r2SCAN+rVV10 gives GdInTe2 in R-3m, rhombohedral a largest sphere-integrated spin magnetic moment of 7.04 μ_B.